Computed values

* Co3Fe2O6 (space group Pnnm): DFT (r2SCAN) net magnetic moment 0.00 μB per formula unit
* BeMn3O4 (space group Pmn2_1, No. 31): r²SCAN+U net magnetic moment 0.00 μB per formula unit
* double perovskite Ba2MoNiO6: PBEsol+SOC (remark: not the ground state) net magnetic moment 2.00 μB per formula unit
* delafossite YCuO2 (space group R-3m, No. 166): hybrid DFT (HSE06) net magnetic moment 0.00 μB per formula unit
* RbMn4O8 (space group P2_1/m, No. 11): DFT (r2SCAN) (remark: the magnetic order is undecided) net magnetic moment 1.00 μB per formula unit
* MgAg2In (space group Fm-3m, No. 225): DFT (r2SCAN) net magnetic moment 0.00 μB per formula unit
* MnPt2Cd (space group P4/mmm): hybrid DFT (HSE06) net magnetic moment 0.00 μB per formula unit
* PrIrGe (space group Pnma, No. 62): HSE12s (remark: other calculations of this phase find no net moment) net magnetic moment 2.02 μB per formula unit
* Li4NH (lithium nitride hydride) (space group I4_1/a, No. 88): DFT (r2SCAN) net magnetic moment 0.00 μB per formula unit
* Ni5Ag3 (space group Cmmm, No. 65): MVS net magnetic moment 3.08 μB per formula unit
* ReZrSe4 (space group Cmmm): DFT-LDA (remark: another spin order may be lower) net magnetic moment 0.85 μB per formula unit
* Sr3AsN (space group Cmcm, No. 63): r²SCAN+rVV10 net magnetic moment 0.00 μB per formula unit
* KGd2Ru8Si4As4 (space group P4/mmm, No. 123): DFT (r2SCAN) (remark: the magnetic order is undecided) net magnetic moment 0.00 μB per formula unit
* Mg2SnTa2O9 (space group Cc, No. 9): hybrid DFT (HSE06) net magnetic moment 0.00 μB per formula unit
* Cu3Ni4ZrO12 (space group Im-3, No. 204): r²SCAN+U net magnetic moment 5.0 μB per formula unit
* NaLiSe (space group Pnma, No. 62): r²SCAN+rVV10 net magnetic moment 0.00 μB per formula unit
* AgCuPtS2 (space group P2, No. 3): r²SCAN+rVV10 net magnetic moment 0.00 μB per formula unit
* Sr2GeTeSe3 (space group Ama2, No. 40): DFT (r2SCAN) net magnetic moment 0.00 μB per formula unit
* Mg4Mn4Sn3Ge (space group I4mm, No. 107): DFT (r2SCAN) (remark: another spin order may be lower) net magnetic moment 15.30 μB per formula unit
* MnPd3Pt2 (space group C2, No. 5): BLYP (remark: not the ground state) net magnetic moment 4.63 μB per formula unit
* Ce2TiO6 (space group Ccce, No. 68): DFT (r2SCAN) net magnetic moment 0.00 μB per formula unit
* MgFePd6 (space group I4mm, No. 107): DFT (PBEsol) (remark: another spin order may be lower) net magnetic moment 4.54 μB per formula unit
* MgAl2S4 (magnesium thioaluminate) (space group Pnma, No. 62): DFT (r2SCAN) net magnetic moment 0.00 μB per formula unit
* Fe3Pd4 (space group C2/m): DFT (r2SCAN) net magnetic moment 10.58 μB per formula unit